Calculated properties

Formula, Symmetry, Functional, Result
Al6B2N2AsP5, P1, r2SCAN, unit cell volume (16 atoms) 253.3 Å³
Sn2S3Se, Pmc21, PBE+D3(BJ), volume of the conventional unit cell 281.3 Å³; number of atoms in the cell 12
AuPd6Sb2, No. 12, PET-OMat-S (machine-learned potential), unit cell volume 307.7 Å³; number of formula units Z 2; volume per atom 17.10 Å³
ordered InZrSe1.5S1.5, No. 6, MACE-MPA-0 (machine-learned potential), unit cell volume (10 atoms) 243.6 Å³
ordered WSe1.5Te0.5, No. 156, PBE+D3(BJ), conventional cell volume (6 atoms) 125.3 Å³
NbCaB4, No. 191, r2SCAN, unit cell volume (6 atoms) 62.69 Å³
Zn3SrBa2O6, No. 5, PBEsol, cell volume V 382.1 Å³; number of atoms in the cell 24
C4Te6, No. 14, LDA, volume of the unit cell 492.6 Å³; number of formula units Z 2
Al2GaB3N6, No. 156, MACE-MPA-0 (machine-learned potential), cell volume V 101.2 Å³; number of formula units Z 1
WMoS4, Pmma, PET-OMAD-S+D3(BJ) (machine-learned potential), volume of the unit cell 196.8 Å³; number of formula units Z 2
Fe2Co2Cs3O8, No. 81, r2SCAN+rVV10, unit cell volume (15 atoms) 280.8 Å³
AlNbB4, No. 47, PBE, unit cell volume (6 atoms) 53.23 Å³
Al2TeS, No. 12, PET-MAD-S 1.6+D3(BJ) (machine-learned potential), cell volume V 423.6 Å³; number of formula units Z 4
InScS3, No. 141, r2SCAN, cell volume 1874 Å³; number of formula units Z 16; volume per atom 23.42 Å³
AlInGa4P2As4, C222, BEEF-vdW, unit-cell volume (Z = 2) 572.4 Å³; volume per atom 23.85 Å³
Y4BaS6, No. 63, r2SCAN, unit cell volume 1060 Å³; number of formula units Z 4